DFT results

crystal  space group  functional  remark  result
Ta14NbAl  Cmmm  r²SCAN  -  ρ × λ (worst axis) 14.6 ×10⁻¹⁶ Ω m²
Nb1 Rh1 Zn1  P63/mmc  r²SCAN  -  lightness (L*) 83; redness (a*) -2; b* coordinate in CIELAB colour space 1; chroma (C*_ab) 2
MoAlSi  Fdd2  BEEF-vdW  -  mean atomic volume 14.4 Å³/atom
film of hexagonal Pt2B(0001) on rhombohedral LaAlO3(11-20)  -  r2SCAN+rVV10 with HSE06 band edges  this method failed a lab check: a barrier's change between two metals on one substrate  n-SBH 1.83 eV; p-SBH 3.41 eV